When monoclinic La2MoCrC3 [Cm] is calculated with r2SCAN meta-GGA, the total magnetic moment per formula unit is 0.00 μB.
We ran DFT (PBEsol) on orthorhombic Pd3BeAl2 [Cmmm] and found that its total magnetic moment per formula unit is 0.00 μB.
We ran r2SCAN meta-GGA on cubic NaCaAl4 [F-43m] and found that its magnetic moment is 0.00 μB per formula unit.
We ran r2SCAN+U+rVV10 on tetragonal vanadium(V) oxide (V2O5) [P4/nmm] and found that its magnetic moment is 0.00 μB per formula unit.
When MgRh2P [Cmcm] is calculated with r2SCAN meta-GGA, the net magnetic moment per formula unit is 0.00 μB.
We ran r2SCAN meta-GGA on monoclinic Ca7Hg5O6Br12 [Pm] and found that its net magnetic moment is 0.00 μB/formula unit.
We ran r2SCAN meta-GGA on tetragonal LaRu2Ge2 [I4/mmm] and found that its net magnetic moment is 0.00 μB/formula unit.
When tetragonal Ni5RuZn4 [P4/mmm] is calculated with r2SCAN meta-GGA, the net magnetic moment is 0.61 μB/formula unit.
When orthorhombic dipotassium monofluorophosphate (K2PO3F) [Pnma] is calculated with r2SCAN meta-GGA, the magnetic moment per formula unit is 0.00 μB.
When rhombohedral gallium(II) sulfide (GaS) [R-3m] is calculated with r2SCAN+rVV10, the total spin moment is 0.00 μB/formula unit.
When cubic MoCu2Al [F-43m] is calculated with DFT-LDA, the total spin moment is 0.00 μB/formula unit.
We ran DFT (PBEsol) on tetragonal Co4Pt5Cd [P4/mmm] (remark: another spin order may be lower) and found that its total spin moment is 9.01 μB/formula unit.
We ran r2SCAN meta-GGA on orthorhombic MnTlNiO4 [Imma] (remark: another spin order may be lower) and found that its net magnetic moment is 1.88 μB per formula unit.
We ran LAK on cubic Fr2MnI6 [Fm-3m] and found that its magnetic moment per formula unit is 3.01 μB.
We ran r2SCAN meta-GGA on Hf2InB2 [P-6m2] and found that its magnetic moment is 0.00 μB per formula unit.
We ran r2SCAN meta-GGA on tetragonal SmScRu2Si2 [P4/nmm] (remark: 4f moments left out) and found that its magnetic moment is 0.00 μB/formula unit.
When rhombohedral KGdS2 [R-3m] is calculated with r2SCAN meta-GGA, the total magnetic moment per formula unit is 0.00 μB.
We ran vdW-DF-cx on trigonal In5SnTe6 [P-3m1] and found that its net magnetic moment per formula unit is 0.00 μB.
When Be3Al2B3P3O18 [P-62c] is calculated with HSE06 hybrid DFT, the total magnetic moment per formula unit is 0.00 μB.
When Ce3RhPt2InPb2 [Amm2] is calculated with r2SCAN meta-GGA, the net moment is 0.97 μB per formula unit.
We ran r2SCAN meta-GGA on tetragonal Cu2AsO4 [I4_1/amd] (remark: the magnetic order is undecided) and found that its total spin moment per formula unit is 1.00 μB.
We ran r2SCAN meta-GGA on orthorhombic Nb5W3 [Cmmm] and found that its net magnetic moment is 0.00 μB/formula unit.
We ran r2SCAN meta-GGA on omeiite (OsAs2) and found that its total magnetic moment per formula unit is 0.00 μB.
We ran vdW-DF3-opt2 on D03-ordered triiron aluminide and found that its total spin moment per formula unit is 5.8 μB.